[PBE] Cu7Al2Ga2 (P-6m2): conventional cell volume = 150.1 Å³, number of atoms in the cell = 11